Calculated properties

When Pb2RbCs3Ge2 in C2 is calculated with Boltzmann equation in r2SCAN+rVV10, the share of the lattice thermal conductivity that is tunnelling between modes at 300 K by the Boltzmann equation in r2SCAN is 45.34 %, the ratio of the best direction's lattice thermal conductivity to the worst's at 300 K by the Boltzmann equation in r2SCAN is 1.16, the lattice thermal conductivity in its worst direction at 300 K by the Boltzmann equation in r2SCAN is 0.19 W/(m K), the mean width of the phonons, as a share of their frequency, at 300 K by the Boltzmann equation in r2SCAN is 7.39 % and the mean lattice thermal conductivity in r2SCAN with dispersion forces at 300 K is 0.20 W/(m K).